DFT results

| Compound | Symmetry | Functional | Remark | Result |
|---|---|---|---|---|
| Pu2C3-type yttrium sesquicarbide | - | DFT-r2SCAN | - | conventional cell volume (40 atoms) 560.1 Å³; volume per atom 14.00 Å³ |
| Mn3Si (trimanganese silicide) | Pm-3m | DFT-PBEsol | - | conventional cell volume 44.31 Å³; number of formula units Z 1; volume per atom 11.08 Å³ |
| FeAu | P4/mmm | DFT-r2SCAN | - | conventional cell volume 30.12 Å³; number of formula units Z 1 |
| DyCuGa3 | I-4m2 | DFT-r2SCAN | - | conventional cell volume (10 atoms) 173.8 Å³ |
| Sr2GeO2Te2 | C2/m | PET-OMAD-S (machine-learned potential) | - | conventional cell volume 314.4 Å³; number of formula units Z 2; volume per atom 22.45 Å³ |
| CsBiMn2I8 | R-3 | r2SCAN+U+rVV10 | - | conventional cell volume (hexagonal axes) 1514 Å³; number of atoms in the cell 36; volume per atom 42.05 Å³ |
| ZrCl4 (zirconium tetrachloride) | P2/c | PBE+D3(BJ) | doubtful | conventional cell volume (10 atoms) 275.6 Å³ |
| VPd2 | C2/m | SevenNet-0 (machine-learned potential) | - | conventional cell volume 87.37 Å³; number of formula units Z 2 |
| cubic barium calcium tungstate | - | PET-OMat-S (machine-learned potential) | - | conventional cell volume (40 atoms) 618.6 Å³ |
| La2Ag3Zn | Cm | DFT-r2SCAN | - | conventional cell volume (12 atoms) 286.1 Å³ |
| Y(OH)3 (yttrium hydroxide) | R-3 | DFT-r2SCAN | - | conventional cell volume (hexagonal axes) 866.0 Å³; number of atoms in the cell 84 |
| Pt2Ni3 | I4/mmm | MEAM (force field) | - | conventional cell volume 126.5 Å³; number of atoms in the cell 10 |
| Ba2MgTe3 | Pnma | r2SCAN+rVV10 | - | conventional cell volume (24 atoms) 892.1 Å³ |
| Sb4NBr | P3m1 | optB88-vdW | - | conventional cell volume (12 atoms) 322.1 Å³ |
| kesterite Cu2HgSnSe4 | - | r2SCAN+rVV10 | - | conventional cell volume (16 atoms) 388.5 Å³; volume per atom 24.28 Å³ |
| CaTa2O5Cl2 | I4/mmm | r2SCAN+rVV10 | - | conventional cell volume 336.6 Å³; number of atoms in the cell 20; volume per atom 16.83 Å³ |
| LaCo2BSi | I4mm | DFT-PBEsol | - | conventional cell volume (Z = 2) 143.6 Å³ |
| RbSbS2 | P-1 | DFT-r2SCAN | - | conventional cell volume 488.3 Å³; number of formula units Z 4 |
| InTe | Fm-3m | DFT (LDA) | - | conventional cell volume 227.7 Å³; number of atoms in the cell 8; volume per atom 28.46 Å³ |
| InCr2BS6 | P21/m | r2SCAN+rVV10 | - | conventional cell volume (Z = 2) 378.0 Å³ |
| Na4FeO2F3 | P21/m | r2SCAN+U | - | conventional cell volume (20 atoms) 228.8 Å³ |
| Mn2FeNi | P4/mmm | MACE-MPA-0 (machine-learned potential) | - | conventional cell volume 48.31 Å³; number of atoms in the cell 4 |
| TaCrP8 | C2 | DFT-PBEsol | - | conventional cell volume 315.0 Å³; number of formula units Z 2 |
| Gd3Ru | Pnma | DFT-r2SCAN | - | conventional cell volume 437.9 Å³; number of atoms in the cell 16 |
| YVO3 | Pm-3m | DFT-r2SCAN | not the ground state; doubtful | conventional cell volume 55.87 Å³; number of formula units Z 1; volume per atom 11.17 Å³ |
| MgSe (magnesium selenide) | P63/mmc | rev-vdW-DF2 | - | conventional cell volume (4 atoms) 98.86 Å³; volume per atom 24.72 Å³ |
| Pt3AgAu | Cm | EAM (force field) | - | conventional cell volume 466.0 Å³; number of atoms in the cell 30 |
| InAlO3 | R3c | AM05 | - | conventional cell volume (hexagonal axes) 308.3 Å³; number of atoms in the cell 30 |
| KGeH3 | P21/m | r2SCAN+D3(BJ)-ATM | - | conventional cell volume (Z = 2) 162.3 Å³ |
| ScAl7V24O72 | P-1 | DFT-r2SCAN | - | conventional cell volume (Z = 1) 1532 Å³ |
| WMoO6 | P4mm | PET-MAD-S 1.6 (machine-learned potential) | - | conventional cell volume (8 atoms) 112.6 Å³ |
| Al5GaAs6 | P31m | GFN1-xTB (tight binding) | - | conventional cell volume (12 atoms) 264.4 Å³ |